La2CuScO6 (P2_1/c, no. 14) by r2SCAN meta-GGA => cell volume V (20 atoms) 249.8 Å³
Sr2MgTe3 (P-3m1) by PET-OMAD-S (machine-learned potential) => cell volume V 193.5 Å³, number of formula units Z 1
Na2In2GeS6 (Cc, no. 9) by r2SCANh => cell volume V 1128 Å³, number of formula units Z 4
CsRbZrF6 (P3m1, no. 156) by PW91 => cell volume V 168.3 Å³, number of formula units Z 1
Ta2O5 (Cmmm) by DFT (PBE) => cell volume V (Z = 2) 198.0 Å³, volume per atom 14.15 Å³
MgCu2In2S5 (Cm, no. 8) by r2SCAN meta-GGA => cell volume V (20 atoms) 432.9 Å³
AgCuAsS3 (Cc, no. 9) by DFT (PBE) => cell volume V 498.8 Å³, number of formula units Z 4
Hg6TeS5 (P1, no. 1) by PET-OMAD-S+D3(BJ) (machine-learned potential) => cell volume V (Z = 1) 271.5 Å³
In3VO7 (R3m, no. 160) by HSE06 hybrid DFT => cell volume V (hexagonal axes, 33 atoms) 489.3 Å³
Mg3ZnSO3 (Amm2) by SevenNet-0 (machine-learned potential) => cell volume V 183.6 Å³, number of formula units Z 2
Ba3N (P63/mcm) by MACE-MPA-0 (machine-learned potential) => cell volume V (8 atoms) 369.7 Å³
Cd2SnS4 (I-42m) by r2SCAN meta-GGA => cell volume V 375.5 Å³, number of atoms in the cell 14, volume per atom 26.82 Å³
ordered In0.2Al0.2Ga0.6Sb (Pm, no. 6) by DFT-LDA => cell volume V 581.1 Å³, number of atoms in the cell 20
Cs2NaFe3O6 (C2) by r2SCAN meta-GGA => cell volume V (144 atoms) 2412 Å³
La3AlS6 (Cmc2_1, no. 36) by r2SCAN meta-GGA => cell volume V (40 atoms) 1048 Å³, volume per atom 26.21 Å³
GaGeSe (R-3m, no. 166) by vdW-DF3-opt2 => cell volume V (hexagonal axes) 441.5 Å³, number of formula units Z 6